{"formula": "Ti3MoGa2", "sg": "P-3m1, #164", "xc": "r²SCAN, quasi-harmonic to first order, at constant pressure, with the electrons' part, if any", "heat capacity at constant pressure at room temperature (r2SCAN) [J/(mol K)]": 140.4}
{"formula": "BeAl2O4", "sg": "Pnma", "xc": "r²SCAN, quasi-harmonic to first order, at constant pressure, with the electrons' part, if any", "heat capacity at constant pressure at room temperature (r2SCAN) [J/(mol K)]": 105.7, "lab value": "heat capacity = 106 J/(mol K) (chrysoberyl, 323 K)"}
{"formula": "Y11Mg9Ni4", "sg": "Cmmm, #65", "xc": "r²SCAN, quasi-harmonic to first order, at constant pressure, with the electrons' part, if any", "heat capacity at constant pressure at room temperature (r2SCAN) [J/(mol K)]": 595}
{"formula": "Ti6Ni7Al16", "sg": "Fm-3m, #225", "xc": "r²SCAN, quasi-harmonic to first order, at constant pressure, with the electrons' part, if any", "heat capacity at constant pressure at room temperature (r2SCAN) [J/(mol K)]": 647}
{"formula": "Ruddlesden-Popper Ba2ZrO4", "sg": "I4/mmm, #139", "xc": "r²SCAN, quasi-harmonic to first order, at constant pressure, with the electrons' part, if any", "heat capacity at constant pressure at room temperature (r2SCAN) [J/(mol K)]": 152.6}
{"formula": "Y4MnGa12", "sg": "Im-3m", "xc": "r²SCAN, quasi-harmonic to first order, at constant pressure, with the electrons' part, if any", "heat capacity at constant pressure at room temperature (r2SCAN) [J/(mol K)]": 420}
{"formula": "Nd2Zn6PbGe2", "sg": "Amm2, #38", "xc": "r²SCAN, quasi-harmonic to first order, at constant pressure, with the electrons' part, if any", "heat capacity at constant pressure at room temperature (r2SCAN) [J/(mol K)]": 278}
{"formula": "TaV2C2", "sg": "R-3m, #166", "xc": "r²SCAN, quasi-harmonic to first order, at constant pressure, with the electrons' part, if any", "heat capacity at constant pressure at room temperature (r2SCAN) [J/(mol K)]": 94.5}
{"formula": "alpha-quartz GeO2", "sg": "P3221", "xc": "r²SCAN, quasi-harmonic to first order, at constant pressure, with the electrons' part, if any", "heat capacity at constant pressure at room temperature (r2SCAN) [J/(mol K)]": 52.5, "lab value": "heat capacity = 52.13 J/(mol K) (hexagonal, 298 K)"}
{"formula": "TmZr3", "sg": "P63/mmc", "xc": "r²SCAN, quasi-harmonic to first order, at constant pressure, with the electrons' part, if any", "heat capacity at constant pressure at room temperature (r2SCAN) [J/(mol K)]": 99.6}
{"formula": "MnIr2Se4", "sg": "Fd-3m, #227", "xc": "r²SCAN, quasi-harmonic to first order, at constant pressure, with the electrons' part, if any", "heat capacity at constant pressure at room temperature (r2SCAN) [J/(mol K)]": 164.5}
{"formula": "Mn4GaSe8", "sg": "F-43m", "xc": "r²SCAN, quasi-harmonic to first order, at constant pressure, with the electrons' part, if any", "heat capacity at constant pressure at room temperature (r2SCAN) [J/(mol K)]": 316}